Formula  Space group  Theory  Result
hexagonal Pr2O3  -  PBE+D3  unit cell volume 79.60 Å³; number of formula units Z 1
K2NaAlAs2  Ibam  r²SCAN  unit cell volume (24 atoms) 650.9 Å³; volume per atom 27.12 Å³
NiSO  R3m  rev-vdW-DF2  unit cell volume (hexagonal axes) 121.1 Å³; number of atoms in the cell 9
MgCd3Zn2S6  P3m1  PET-OMat-S (machine-learned potential)  unit cell volume (12 atoms) 283.3 Å³; volume per atom 23.61 Å³
LiPdIn2  Fm-3m  r²SCAN  unit cell volume 281.3 Å³; number of formula units Z 4; volume per atom 17.58 Å³
LaYRuPd  F-43m  rVV10  unit cell volume 364.1 Å³; number of formula units Z 4
Cs5Ba4Nb4O16  Cmcm  r2SCAN+rVV10  unit cell volume (Z = 4) 2307 Å³
Cr2VSe3  P63/mcm  r²SCAN  unit cell volume 224.3 Å³; number of atoms in the cell 12